{"formula": "BaSrCaRuO6", "sg": "F-43m", "xc": "PBEsol+DMFT", "remark": "not the ground state", "Sommerfeld coefficient γ [mJ/(mol K²)]": 53.96}
{"formula": "WNi2Pt", "sg": "#119", "xc": "r2SCAN meta-GGA", "E_above_hull [meV atom⁻¹]": 30, "cohesive energy [eV/atom]": 5.91, "density of states at the Fermi energy [per eV per atom]": 0.63, "band-structure Sommerfeld coefficient γ_band [mJ/(mol K²)]": 5.96, "volumetric mass density [g/cm^3]": 16.03, "ΔHf (incl. SOC) [eV/atom]": -0.163}
{"formula": "ordered Rb0.875Na0.125Si", "sg": "#205", "xc": "r2SCAN meta-GGA", "vibrational entropy S_vib at T = 50 K [J/(mol K)]": 17.8, "vibrational entropy S_vib at T = 100 K [J/(mol K)]": 37.8, "vibrational entropy S_vib at T = 200 K [J/(mol K)]": 64.8, "vibrational entropy S_vib at T = 298 K [J/(mol K)]": 82.8, "vibrational entropy S_vib at T = 600 K [J/(mol K)]": 116.2, "vibrational entropy S_vib at T = 1000 K [J/(mol K)]": 141.4}
{"formula": "Na2GeO3 (sodium germanate)", "sg": "#36", "xc": "r2SCAN meta-GGA", "constant-volume heat capacity at 50 K [J/(mol K)]": 18.0, "constant-volume heat capacity at 100 K [J/(mol K)]": 55.2, "constant-volume heat capacity at 200 K [J/(mol K)]": 97.8, "constant-volume heat capacity at 298 K [J/(mol K)]": 117.6, "constant-volume heat capacity at 600 K [J/(mol K)]": 139.2, "constant-volume heat capacity at 1000 K [J/(mol K)]": 145.8}
{"formula": "EuHg3", "sg": "#194", "xc": "r2SCAN meta-GGA", "E_above_hull [meV atom⁻¹]": 0.0, "cohesive energy [eV/atom]": 1.37, "density of states at the Fermi energy [per eV per atom]": 0.57, "band-structure Sommerfeld coefficient γ_band [mJ/(mol K²)]": 5.40, "volumetric mass density [g/cm^3]": 12.06, "ΔHf (incl. SOC) [eV/atom]": -0.512}
{"formula": "TiTa2Ge6", "sg": "#21", "xc": "PBEsol+DMFT", "Sommerfeld coefficient γ [mJ/(mol K²)]": 5.283}
{"formula": "Ti3Cu4", "sg": "#139", "case": "under biaxial strain of +1.2% in the (001) plane", "xc": "PBEsol+DMFT", "Sommerfeld coefficient γ [mJ/(mol K²)]": 15.554}
{"formula": "Sc3Al2", "sg": "#136", "xc": "r2SCAN meta-GGA", "E_above_hull [meV atom⁻¹]": 32, "cohesive energy [eV/atom]": 4.24, "density of states at the Fermi energy [per eV per atom]": 0.70, "band-structure Sommerfeld coefficient γ_band [mJ/(mol K²)]": 8.25, "volumetric mass density [g/cm^3]": 2.96}
{"formula": "K2Na2CeO4", "sg": "#12", "xc": "r2SCAN meta-GGA", "constant-volume heat capacity at 50 K [J/(mol K)]": 37.8, "constant-volume heat capacity at 100 K [J/(mol K)]": 102.6, "constant-volume heat capacity at 200 K [J/(mol K)]": 172.8, "constant-volume heat capacity at 298 K [J/(mol K)]": 197.1, "constant-volume heat capacity at 600 K [J/(mol K)]": 216.9, "constant-volume heat capacity at 1000 K [J/(mol K)]": 221.4}
{"formula": "Y2Rh5InSi2", "sg": "P4/mbm", "xc": "r2SCAN meta-GGA", "E_above_hull [meV atom⁻¹]": 0.0, "cohesive energy [eV/atom]": 5.72, "density of states at the Fermi energy [per eV per atom]": 0.28, "band-structure Sommerfeld coefficient γ_band [mJ/(mol K²)]": 6.6, "volumetric mass density [g/cm^3]": 8.61}
{"formula": "La2Mg3Ag9", "sg": "#21", "xc": "r2SCAN meta-GGA", "E_above_hull [meV atom⁻¹]": 0.0, "cohesive energy [eV/atom]": 3.03, "density of states at the Fermi energy [per eV per atom]": 0.45, "band-structure Sommerfeld coefficient γ_band [mJ/(mol K²)]": 14.8, "volumetric mass density [g/cm^3]": 7.62}
{"formula": "Ba4Ag", "sg": "#125", "xc": "r2SCAN meta-GGA", "E_above_hull [meV atom⁻¹]": 58, "cohesive energy [eV/atom]": 2.25, "density of states at the Fermi energy [per eV per atom]": 1.20, "band-structure Sommerfeld coefficient γ_band [mJ/(mol K²)]": 14.10, "volumetric mass density [g/cm^3]": 4.04}